crystal	symmetry	system	method	remark	magnetic moment [Bohr magnetons per atom]
rhombohedral W7Si3	R-3m	-	r2SCAN	-	0.00
hexagonal CrInS2	P63/mmc	-	r2SCAN	the magnetic order is undecided	0.75
tetragonal Pb4Rh2Mn	P4/mmm	-	BLYP	not the ground state	0.00
rhombohedral CoLi6Br6Cl2	R-3m	-	r2SCAN+U	-	0.00
Hf5MnSb2	I4/mcm	(101) surface, 9.8 Å film	PBEsol	-	0.09
cubic ordered MnSe0.75S0.25	P-43m	on the lattice of Mg4Se3S	PBEsol	-	2.48
monoclinic Ba5Zn2B4O12F2	C2/c	-	r2SCAN	-	0.00
tetragonal GaFeHf2	P4/mmm	-	r2SCAN	-	0.00
YRu4Sn6	I-42m	-	r2SCAN	-	0.00
orthorhombic GaCo2SrN	Cmcm	-	r2SCAN	-	0.00
tetragonal Zr4Sb2O	I4/mmm	-	r2SCAN	-	0.00
rhombohedral Rb2PbSe2O6	R-3m	-	r2SCAN+rVV10	-	0.00
trigonal PtRe	P-3m1	-	r2SCAN	-	0.00
α-cobalt orthosilicate	-	-	r2SCAN	-	0.21
tetragonal Zn4Pt5Co	P4/mmm	+0.5% biaxial strain in the (001) plane	r2SCAN+rVV10	-	0.25
SrZnFe(PO4)2	P-1	-	r2SCAN+U	-	0.00
monoclinic Zn2RuSc8	C2/m	-	r2SCAN	-	0.10
orthorhombic TaSn2MnO8	Immm	-	HSEsol	-	0.33
monoclinic NbSnO4	Cm	-	r2SCAN	-	0.00
rhombohedral Al3CuHf2	R-3m	-	vdW-DF-cx	-	0.00
monoclinic Sn4Fe2La3	C2/m	-	r2SCAN	-	0.00
orthorhombic AlCu2Co2Rh	Imm2	-	rMS-RPBEl	-	0.63
BaSrCuSi	R3m	-	PBEsol	-	0.00
cubic Ga2Cu3CaSb2O12	Pn-3	-	r2SCAN+U	-	0.15